Simulation summary

Ba2LaNbO6 in R-3 by HSE06+BSE (remark: doubtful) → electron–hole binding energy of the lowest direct excitonic state 0.689 eV, first bright exciton energy EX 4.284 eV, refractive index at 589 nm including excitonic effects 2.235
La2GaFeO6 in No. 148 by HSE06+BSE (remark: not the ground state; doubtful) → electron–hole binding energy of the lowest direct excitonic state 0.825 eV, first bright exciton energy EX 3.804 eV, refractive index at 589 nm including excitonic effects 2.165